Simulation summary

1. SrLaY2NiBi3S (space group R3m): r²SCAN+rVV10 magnetic moment 0.00 μB/formula unit
2. K2CrO2 (space group P-3m1): PBEsol (remark: another spin order may be lower) net magnetic moment 2.97 μB per formula unit
3. Sr3ScMnO6 (space group C2/c): PBE+U (remark: another spin order may be lower) magnetic moment 4.00 μB/formula unit
4. Mn6SiGeC2 (space group I-42m): LDA (remark: another spin order may be lower) net moment 10.32 μB per formula unit
5. RuCo2Cu4Au2 (space group Immm): PBEsol (remark: another spin order may be lower) magnetic moment 4.82 μB per formula unit
6. Al4SnO8 (space group C2/m): r2SCAN net moment per formula unit 0.00 μB
7. ZnInBr3 (space group Pnma): r²SCAN+rVV10 net magnetic moment 0.00 μB per formula unit
8. GdNbSe4 (space group C2/c): PBEsol (remark: another spin order may be lower) total magnetic moment 6.99 μB per formula unit
9. CsNaHg2F6 (space group Pmc21): r2SCAN net moment 0.00 μB per formula unit
10. Ag2AsSe3 (space group Imm2): r²SCAN+rVV10 magnetic moment per formula unit 0.00 μB
11. MgCd5As4 (space group Ibca): r²SCAN+rVV10 net moment 0.00 μB/formula unit
12. TiTa2 (space group P-3m1): r²SCAN+D4 magnetic moment 0.00 μB/formula unit
13. PdFeCu3Ni2 (space group P1): BEEF-vdW (remark: another spin order may be lower) net moment 3.83 μB/formula unit
14. Sc3CoSi3 (space group C2/m): r2SCAN (remark: the magnetic order is undecided) total magnetic moment per formula unit 0.00 μB
15. NiAl3SiN5 (space group Pbam): r2SCAN (remark: the magnetic order is undecided) magnetic moment per formula unit 1.0 μB
16. CoC4N3 (space group C2/m): r²SCAN+rVV10 total magnetic moment per formula unit 0.00 μB
17. Ru2Zn3Sn2 (space group Pnma): r²SCAN+rVV10 total magnetic moment per formula unit 0.00 μB
18. NaBa5Ir4O18 (space group P1): r2SCAN (remark: the magnetic order is undecided) total spin moment per formula unit 1.00 μB
19. Li3BO (space group P-3m1): r2SCAN magnetic moment 0.00 μB per formula unit
20. CoPd (space group Pm-3m): SCAN (remark: other calculations of this phase find no net moment) net moment 2.32 μB per formula unit
21. palmierite-type lead(II) orthovanadate: r2SCAN net magnetic moment per formula unit 0.00 μB
22. Sc2Mn2RuSn (space group C2/m): HISS (remark: another spin order may be lower) net moment 7.75 μB/formula unit
23. BeB2O4 (space group P21/c): r2SCAN magnetic moment 0.00 μB/formula unit
24. MgNb2O6 (space group Pbcn): HSE06 total spin moment 0.00 μB per formula unit